{"formula": "W3Re2Si3C", "sg": "P63/mcm", "xc": "r²SCAN", "conventional cell volume [Å³]": 234.7, "number of formula units Z": 2}
{"formula": "anti-CdCl2-type Cs2O", "sg": "R-3m", "xc": "r²SCAN", "conventional cell volume (hexagonal axes, Z = 3) [Å³]": 307.9}
{"formula": "ZnFe8Zr3", "sg": "R3m, #160", "xc": "r²SCAN", "conventional cell volume (hexagonal axes, 36 atoms) [Å³]": 515.2, "volume per atom [Å³]": 14.31}
{"formula": "TlInCl6", "sg": "R-3, #148", "xc": "SevenNet-0 (machine-learned potential)", "conventional cell volume (hexagonal axes) [Å³]": 688.1, "number of formula units Z": 3}
{"formula": "L12 Pd3La", "xc": "revPBE", "conventional cell volume (Z = 1) [Å³]": 77.73, "volume per atom [Å³]": 19.43}
{"formula": "tellurium", "sg": "Fmmm, #69", "xc": "vdW-DF", "conventional cell volume (8 atoms) [Å³]": 285.8}
{"formula": "face-centered cubic elemental silver", "xc": "SevenNet-0 (machine-learned potential)", "conventional cell volume [Å³]": 72.37, "number of atoms in the cell": 4}
{"formula": "tin carbide", "sg": "P63mc, #186", "xc": "PET-MAD-S 1.6+D3(BJ) (machine-learned potential)", "conventional cell volume (Z = 4) [Å³]": 127.4}
{"formula": "AlIrCo", "sg": "F-43m, #216", "xc": "PET-OMat-S (machine-learned potential)", "conventional cell volume [Å³]": 191.8, "number of formula units Z": 4}
{"formula": "InAlSb2", "sg": "R3m", "xc": "PET-OMAD-S (machine-learned potential)", "conventional cell volume (hexagonal axes, 24 atoms) [Å³]": 762.1}
{"formula": "palladium", "sg": "Fm-3m, #225", "xc": "GGA-PBEsol", "conventional cell volume (4 atoms) [Å³]": 58.32, "volume per atom [Å³]": 14.58}
{"formula": "Ni3Mo2Ge", "sg": "P63/mmc, #194", "xc": "r²SCAN", "conventional cell volume [Å³]": 149.2, "number of formula units Z": 2}
{"formula": "ZrInCuTe4", "sg": "P3m1, #156", "xc": "r²SCAN+rVV10", "conventional cell volume [Å³]": 213.3, "number of formula units Z": 1}
{"formula": "MoTiN", "sg": "I41md, #109", "xc": "GGA-PBEsol", "conventional cell volume [Å³]": 141.9, "number of formula units Z": 4}
{"formula": "CuTiSb", "sg": "P63/mmc, #194", "xc": "GGA-PBE", "conventional cell volume [Å³]": 102.3, "number of formula units Z": 2, "volume per atom [Å³]": 17.04}
{"formula": "Ti2AgLaO6", "sg": "R3, #146", "xc": "r²SCANh", "conventional cell volume (hexagonal axes) [Å³]": 348.9, "number of formula units Z": 3, "volume per atom [Å³]": 11.63}